DFT results

r²SCAN+rVV10 with HSE06 band edges gives a F atom occupying a Te lattice site (F_Te) in Cs₂Te₂ (space group No. 55) a luminescence band width at room temperature for capture of an electron by the defect with charge 0 of 0.35 eV.